Computed values

| compound | space group | method | remark | result |
|---|---|---|---|---|
| Sc3SnC | Pm-3m | r2SCAN | - | unit cell volume 92.50 Å³; number of formula units Z 1 |
| InSbSe3 | R3m | r2SCAN | - | unit cell volume (hexagonal axes) 410.6 Å³; number of formula units Z 3 |
| DyY | Pm-3m | LDA | not the ground state | cell volume (Z = 1) 58.42 Å³; volume per atom 29.21 Å³ |
| K6GaAs3 | P2_1/m | r2SCAN+rVV10 | - | volume of the conventional unit cell (20 atoms) 608.0 Å³ |
| Rb2ZnCrF6 | P4/mmm | r2SCAN+U | - | cell volume V 144.7 Å³; number of formula units Z 1 |
| Nb5Ir4Pd | P4/mmm | MACE-MPA-0 (machine-learned potential) | - | volume of the conventional unit cell 162.6 Å³; number of atoms in the cell 10; volume per atom 16.26 Å³ |
| SnTa2S4Se2 | C2/m | r2SCAN+D3(BJ) | - | unit-cell volume 391.0 Å³; number of formula units Z 2; volume per atom 21.72 Å³ |
| Ni2InF8 | C2/m | rVV10 | not the ground state; doubtful | unit-cell volume (Z = 2) 272.7 Å³ |
| In2CS | P3m1 | LDA | - | cell volume 81.11 Å³; number of atoms in the cell 4; volume per atom 20.28 Å³ |
| ZrIr7 | Fm-3m | r2SCAN | - | cell volume V 473.9 Å³; number of atoms in the cell 32; volume per atom 14.81 Å³ |
| SrSb2HfO6 | R3 | HSE06 | - | volume of the conventional unit cell (hexagonal axes) 553.2 Å³; number of formula units Z 3 |
| Sc8InS4 | I4/m | r2SCAN | - | conventional cell volume (Z = 2) 537.7 Å³ |
| Ba2Ca2Bi2S | Fmmm | PET-OMAD-S (machine-learned potential) | - | unit cell volume 990.8 Å³; number of atoms in the cell 28 |
| SrMg5Ga2 | Immm | r2SCAN | - | volume of the conventional unit cell 384.2 Å³; number of formula units Z 2 |
| Mn6FeNi | Pm-3 | PBE | doubtful | cell volume V (8 atoms) 85.62 Å³ |
| PbFe2ZrO6 | R3 | PBEsol | - | unit cell volume (hexagonal axes) 351.4 Å³; number of atoms in the cell 30 |
| PtGe2 | Fm-3m | r2SCAN | - | cell volume (Z = 4) 217.8 Å³ |
| Cu2MgGeSe4 | I-4 | r2SCAN | - | cell volume 361.9 Å³; number of atoms in the cell 16; volume per atom 22.62 Å³ |
| PtRuNi2Si4 | Pm | PBEsol | - | unit cell volume (Z = 1) 104.2 Å³ |
| NaCuHgGeS4 | C2 | HSE06 | - | volume of the unit cell 359.0 Å³; number of atoms in the cell 16 |
| Y3ZnAlIn | I4/mmm | PET-OMat-S (machine-learned potential) | - | volume of the unit cell 584.2 Å³; number of atoms in the cell 24 |
| AuCl | P6_3mc | PET-MAD-S 1.6+D3(BJ) (machine-learned potential) | - | volume of the unit cell 85.91 Å³; number of atoms in the cell 4 |
| MgTiGa2 | P4/mmm | PBEsol | - | volume of the conventional unit cell 63.76 Å³; number of formula units Z 1; volume per atom 15.94 Å³ |
| Ca5NiZn2 | Fmmm | r2SCAN | - | unit cell volume (64 atoms) 1781 Å³ |
| Cd2HgZnSeS3 | Pmm2 | MACE-MPA-0 (machine-learned potential) | - | cell volume V 206.2 Å³; number of formula units Z 1 |
| MgTaN2 | I4_1/amd | r2SCAN | - | unit cell volume (Z = 4) 162.6 Å³ |
| Ti3CoPd2Ge3 | Amm2 | r2SCAN | - | unit cell volume 267.4 Å³; number of atoms in the cell 18 |
| Ti2NbPd | Fm-3m | OFR2 | - | conventional cell volume 251.8 Å³; number of formula units Z 4 |
| CsRb5C2O6F2 | Pm | SevenNet-l3i5 (machine-learned potential) | - | volume of the conventional unit cell 328.9 Å³; number of formula units Z 1 |
| LiAlSe2 | P-4m2 | PET-MAD-S 1.6 (machine-learned potential) | - | unit cell volume 91.73 Å³; number of formula units Z 1 |
| NbP2 | P6/mmm | PET-OMAD-S (machine-learned potential) | - | unit cell volume 43.08 Å³; number of atoms in the cell 3; volume per atom 14.36 Å³ |
| VWIrPt | Pmmm | vdW-DF-cx | - | volume of the unit cell 57.42 Å³; number of atoms in the cell 4 |